Computed values

| Compound | Space group | Functional | Remark | E_form [eV/atom] |
|---|---|---|---|---|
| triclinic Pb₂V₂O₅(SeO₃)₂ | P-1 | DFT-r2SCAN | - | -1.7 |
| rhombohedral PbTi₃O₇ | R-3m | DFT-HSE06 | - | -2.7 |
| cubic ScMnRh₂ | Fm-3m | DFT-PBEsol | - | -0.5 |
| triclinic Cs₈MnAu₈I₁₅Br₈ | P1 | HSEsol | - | -0.9 |
| tetragonal AuCu₂Hg | I-4m2 | DFT (LDA) | doubtful: it includes the strain energy of another functional's geometry | 0.0 |
| B12AsP | R3m | DFT-r2SCAN | - | -0.3 |
| CeCl3F | C2/m | r2SCAN+rVV10 | - | -2.7 |
| tetragonal Zr₂FeNiIr₂Al₂ | P-4m2 | DFT-r2SCAN | - | -0.7 |
| I-phase Cu₂MoS₄ | - | r2SCAN+rVV10 | - | -0.5 |
| orthorhombic LaBiIn₂O₆ | Imm2 | SCAN | doubtful: it includes the strain energy of another functional's geometry | -2.2 |
| Cd2Nb2O7 | C2/m | DFT-r2SCAN | - | -2.4 |
| PdPbS2Te | C2/m | rev-vdW-DF2 | - | -0.3 |
| orthorhombic AlNbBr₈ | Cmcm | r2SCAN+rVV10 | - | -1.1 |
| YSc2MgPt2 | P-3m1 | DFT-r2SCAN | - | -1.0 |
| triclinic BeZn₃HgTe₅ | P1 | SevenNet-l3i5 (machine-learned potential) | - | -0.4 |
| hexagonal AlB₅N₄P₂ | P-6m2 | MS-B86bl | doubtful: it includes the strain energy of another functional's geometry | 0.0 |
| trigonal SrCaAu₂Ga₂ | P-3m1 | DFT-r2SCAN | - | -0.7 |
| LaAgZnIn | F-43m | DFT-HSE06 | doubtful: it includes the strain energy of another functional's geometry | -0.4 |
| cubic PaPdCu₄ | F-43m | DFT-r2SCAN | - | -0.3 |
| Bi4SiTe7 | P-3m1 | r2SCAN+rVV10 | - | -0.2 |
| tetragonal Pu₅AgHg₂ | I4/mcm | DFT-r2SCAN | - | -0.1 |
| orthorhombic V₂TiMoS₈ | Pmm2 | optB86b-vdW | doubtful: it includes the strain energy of another functional's geometry | -1.1 |
| tetragonal Ca₄ReN₅ | I4 | DFT-r2SCAN | - | -1.0 |
| monoclinic Sc₃Zr₂ | C2/m | DFT-r2SCAN | - | 0.0 |